Simulation summary

r²SCAN predicts that the (10-10) surface of FeCo3Ni8 in P-31m (3.7 Å film) has a net magnetization of 1.30 μ_B/atom.

r²SCAN predicts that Ag2ZnSiSe4 in I-4, tetragonal has a net magnetization of 0.00 μ_B/atom.